Calculated properties

KGdS4 in P4/nbm, #125 by r2SCAN → MFP below which phonons contribute 50% of κ_lat at 300 K (r²SCAN, BTE) 26.5 nm, four-phonon scattering rate of heat-carrying phonons normalized to their total rate at 300 K (Boltzmann equation, r2SCAN functional) 8.1 %
Ag2HgSnTe4 in I-42m, #121 by r2SCAN+rVV10 → MFP below which phonons contribute 50% of κ_lat at 300 K (r²SCAN, BTE) 30.9 nm, four-phonon scattering rate of heat-carrying phonons normalized to their total rate at 300 K (Boltzmann equation, r2SCAN functional) 39.6 %